Calculated properties

Crystal & Symmetry & Functional & Result \\
\hline
monoclinic CoNi4Ir2 & C2/m & r2SCAN with spin–orbit coupling & magnetocrystalline anisotropy K 11.6 MJ/m³; magnetocrystalline anisotropy energy 1.2 meV per magnetic atom; magnetic anisotropy field HK 33 T; hardness parameter κ 4.27; theoretical limit of the magnetic energy product (BH)_max 159 kJ/m³; magnetic polarization J (spin only) 0.89 T \\
Ba2MnNbS6 & Fm-3m & r2SCAN with spin–orbit coupling & magnetocrystalline anisotropy K 0.041 MJ/m³; magnetocrystalline anisotropy energy 0.059 meV per magnetic atom \\
rhombohedral ScZrVNi3 & R3m & r2SCAN with spin–orbit coupling & magnetocrystalline anisotropy K 0.39 MJ/m³; magnetocrystalline anisotropy energy 0.21 meV per magnetic atom; magnetic anisotropy field HK 4.7 T; hardness parameter κ 3.34; theoretical limit of the magnetic energy product (BH)_max 9 kJ/m³; magnetic polarization J (spin only) 0.21 T \\
Pb3Fe2(PO4)4 & P21/c & r2SCAN with spin–orbit coupling & magnetocrystalline anisotropy K 0.029 MJ/m³; magnetocrystalline anisotropy energy 0.032 meV per magnetic atom \\